DFT results

Cu3B7O13Cl in F-43c, B 1s core level by HSE06 -> binding energy from the valence band top 189.27 eV